Computed values

SrSnO3 (Imma) by PET-MAD-S 1.6 (machine-learned potential) → unit cell volume (20 atoms) 265.4 Å³